Calculations on BaMgF4 in Cmcm with r²SCAN yield a relative change in cell parameter a (%) for a relative volume change of 1% of 0.24, an axial strain εb (%) at a volume strain of 1% of 0.56 and a relative change in cell parameter c (%) for a relative volume change of 1% of 0.20.